M-type YbTaO4; r2SCAN; elastic tensor component C44 61.8 GPa; elastic tensor component C55 106 GPa; elastic tensor component C66 70.9 GPa; elastic tensor component C15 6.6 GPa; elastic tensor component C25 -8.8 GPa; elastic tensor component C35 -24.7 GPa
Zr6SnSb2 [P-62m]; r2SCAN; elastic tensor component C11 191 GPa; elastic tensor component C12 93.8 GPa; elastic tensor component C13 79.8 GPa; elastic tensor component C33 162 GPa; elastic tensor component C44 57.8 GPa